Computed values

Task: estimate the DFT (r2SCAN) result for tetragonal FeSn<sub>4</sub> intermetallic [I4/mmm].
Answer: mean Fe Bader volume 14.6 Å3 and mean Sn Bader volume 26.4 Å3

Task: estimate the DFT (r2SCAN) result for monoclinic tin vanadium oxide (SnV<sub>2</sub>O<sub>6</sub>) [C2/m].
Answer: mean Sn Bader volume 10.8 Å3, mean V Bader volume 6.9 Å3 and mean O Bader volume 12.6 Å3

Task: estimate the DFT (r2SCAN) result for monoclinic cesium silver oxide (Cs<sub>5</sub>AgO) [C2/c].
Answer: mean Cs Bader volume 65.5 Å3, mean Ag Bader volume 66.9 Å3 and mean O Bader volume 21.2 Å3

Task: estimate the DFT (r2SCAN) result for monoclinic Fe<sub>2</sub>Ni<sub>8</sub>Rh intermetallic [C2/m].
Answer: mean Fe Bader volume 10.1 Å3, mean Ni Bader volume 10.9 Å3 and mean Rh Bader volume 14.8 Å3

Task: estimate the DFT (r2SCAN) result for cubic gold rhodium selenide (AuRh<sub>5</sub>Se<sub>8</sub>) [F-43m].
Answer: mean Au Bader volume 25.4 Å3, mean Rh Bader volume 16.7 Å3 and mean Se Bader volume 21.8 Å3

Task: estimate the DFT (r2SCAN) result for tetragonal lanthanum osmium silicide (LaOsSi) [P4/nmm].
Answer: mean La Bader volume 25.9 Å3, mean Os Bader volume 20.8 Å3 and mean Si Bader volume 18.6 Å3

Task: estimate the DFT (r2SCAN) result for cubic tantalum aluminum silicide (Ta<sub>6</sub>AlSi) [Pm-3].
Answer: mean Ta Bader volume 17.4 Å3, mean Al Bader volume 12.9 Å3 and mean Si Bader volume 18.4 Å3

Q: What does DFT (r2SCAN) give for Ba3Rh2ZrO9 [P63/mmc]?
A: The mean Ba Bader volume is 22.0 Å3, the mean Rh Bader volume is 10.5 Å3, the mean Zr Bader volume is 9.8 Å3 and the mean O Bader volume is 12.5 Å3.

Task: estimate the DFT (r2SCAN) result for CaBeZr₂N₄ [Cmcm, #63].
Answer: mean Ca Bader volume 12.1 Å3, mean Be Bader volume 1.6 Å3, mean Zr Bader volume 10.5 Å3 and mean N Bader volume 14.9 Å3

Task: estimate the r2SCAN+U result for triclinic silver manganese fluoride (Ag<sub>7</sub>MnF<sub>12</sub>) [P-1].
Answer: mean Ag Bader volume 17.4 Å3, mean Mn Bader volume 6.3 Å3 and mean F Bader volume 12.2 Å3

Q: What does DFT (r2SCAN) give for tetragonal CaPd<sub>2</sub>Al<sub>2</sub> intermetallic [P4/nmm]?
A: The mean Ca Bader volume is 13.9 Å3, the mean Pd Bader volume is 30.3 Å3 and the mean Al Bader volume is 9.9 Å3.

Q: What does DFT (r2SCAN) give for tetragonal BeGeP<sub>2</sub> [I-42d]?
A: The mean Be Bader volume is 2.3 Å3, the mean Ge Bader volume is 16.1 Å3 and the mean P Bader volume is 25.7 Å3.

Q: What does DFT (r2SCAN) give for Cu2NbGe [P4/mmm]?
A: The mean Cu Bader volume is 12.9 Å3, the mean Nb Bader volume is 13.9 Å3 and the mean Ge Bader volume is 16.4 Å3.

Task: estimate the DFT (r2SCAN) result for hexagonal sodium calcium gallium phosphide (Na<sub>3</sub>Ca<sub>3</sub>GaP<sub>4</sub>) [P6<sub>3</sub>mc].
Answer: mean Na Bader volume 10.7 Å3, mean Ca Bader volume 14.6 Å3, mean Ga Bader volume 14.0 Å3 and mean P Bader volume 41.0 Å3

Task: estimate the DFT (r2SCAN) result for hexagonal gold tantalum sulfide (AuTaS<sub>2</sub>) [P-6m2].
Answer: mean Au Bader volume 23.1 Å3, mean Ta Bader volume 13.2 Å3 and mean S Bader volume 19.0 Å3

Q: What does r2SCAN+rVV10 give for orthorhombic calcium gold scandium telluride (CaAuScTe<sub>3</sub>) [Cmcm]?
A: The mean Ca Bader volume is 15.0 Å3, the mean Au Bader volume is 24.7 Å3, the mean Sc Bader volume is 12.1 Å3 and the mean Te Bader volume is 37.2 Å3.

Q: What does DFT (r2SCAN) give for Ti4AlSn [C2/m]?
A: The mean Ti Bader volume is 14.5 Å3, the mean Al Bader volume is 21.0 Å3 and the mean Sn Bader volume is 25.6 Å3.

Q: What does DFT (r2SCAN) give for La6In2Sb [P-62m]?
A: The mean La Bader volume is 30.9 Å3, the mean In Bader volume is 43.4 Å3 and the mean Sb Bader volume is 41.7 Å3.

Task: estimate the r2SCAN+rVV10 result for rhombohedral thallium yttrium actinium telluride (Tl<sub>4</sub>YAc<sub>3</sub>Te<sub>8</sub>) [R-3m].
Answer: mean Tl Bader volume 33.3 Å3, mean Y Bader volume 17.4 Å3, mean Ac Bader volume 27.5 Å3 and mean Te Bader volume 47.6 Å3

Q: What does r2SCAN+rVV10 give for monoclinic cesium potassium sodium iodide (CsK<sub>2</sub>Na<sub>3</sub>I<sub>6</sub>) [C2/m]?
A: The mean Cs Bader volume is 38.8 Å3, the mean K Bader volume is 23.3 Å3, the mean Na Bader volume is 10.7 Å3 and the mean I Bader volume is 59.7 Å3.

Task: estimate the DFT (r2SCAN) result for tetragonal Y<sub>5</sub>Ir<sub>4</sub>Pd intermetallic [P4/mmm].
Answer: mean Y Bader volume 14.0 Å3, mean Ir Bader volume 26.6 Å3 and mean Pd Bader volume 25.8 Å3

Task: estimate the r2SCAN+rVV10 result for RbCuCdS2 [Cmme].
Answer: mean Rb Bader volume 27.9 Å3, mean Cu Bader volume 17.6 Å3, mean Cd Bader volume 18.4 Å3 and mean S Bader volume 29.8 Å3

Q: What does r2SCAN+rVV10 give for orthorhombic tantalum nickel selenide (TaNiSe<sub>3</sub>) [Ama2]?
A: The mean Ni Bader volume is 12.8 Å3, the mean Ta Bader volume is 13.2 Å3 and the mean Se Bader volume is 27.4 Å3.

Q: What does DFT (r2SCAN) give for monoclinic hafnium sulfide (Hf<sub>4</sub>S) [P2/c]?
A: The mean Hf Bader volume is 21.5 Å3 and the mean S Bader volume is 19.9 Å3.

Q: What does r2SCAN+U give for monoclinic lithium cerium titanium oxide (LiCe<sub>2</sub>TiO<sub>6</sub>) [P2<sub>1</sub>/c]?
A: The mean Li Bader volume is 3.0 Å3, the mean Ce Bader volume is 15.9 Å3, the mean Ti Bader volume is 6.6 Å3 and the mean O Bader volume is 12.8 Å3.

Task: estimate the DFT (r2SCAN) result for orthorhombic ZrAl intermetallic [Pbcm].
Answer: mean Zr Bader volume 17.5 Å3 and mean Al Bader volume 21.8 Å3

Task: estimate the r2SCAN+rVV10 result for triclinic C<sub>17</sub>H<sub>12</sub>ClNO<sub>5</sub> [P-1].
Answer: mean C Bader volume 9.2 Å3, mean H Bader volume 6.3 Å3, mean O Bader volume 16.4 Å3, mean N Bader volume 10.8 Å3 and mean Cl Bader volume 29.9 Å3

Task: estimate the DFT (r2SCAN) result for Sr6PN2F3 [C2/m].
Answer: mean Sr Bader volume 19.8 Å3, mean P Bader volume 40.9 Å3, mean N Bader volume 22.1 Å3 and mean F Bader volume 18.9 Å3

Q: What does DFT (r2SCAN) give for tetragonal Y<sub>4</sub>As<sub>3</sub>Se [I4/mmm]?
A: The mean Y Bader volume is 15.7 Å3, the mean As Bader volume is 33.8 Å3 and the mean Se Bader volume is 31.7 Å3.

Q: What does r2SCAN+rVV10 give for orthorhombic lanthanum copper scandium telluride (La<sub>2</sub>CuScTe<sub>5</sub>) [Cmc2<sub>1</sub>]?
A: The mean La Bader volume is 23.0 Å3, the mean Cu Bader volume is 15.6 Å3, the mean Sc Bader volume is 11.8 Å3 and the mean Te Bader volume is 37.5 Å3.

Task: estimate the r2SCAN+rVV10 result for monoclinic TlSb(CO<sub>3</sub>)<sub>2</sub> [C2/c].
Answer: mean Tl Bader volume 29.7 Å3, mean Sb Bader volume 18.4 Å3, mean C Bader volume 3.3 Å3 and mean O Bader volume 14.9 Å3

Q: What does r2SCAN+rVV10 give for triclinic C<sub>12</sub>H<sub>12</sub>Na<sub>2</sub>O<sub>14</sub>Rb<sub>2</sub> [P-1]?
A: The mean Rb Bader volume is 25.5 Å3, the mean Na Bader volume is 8.4 Å3, the mean H Bader volume is 5.0 Å3, the mean C Bader volume is 6.0 Å3 and the mean O Bader volume is 17.0 Å3.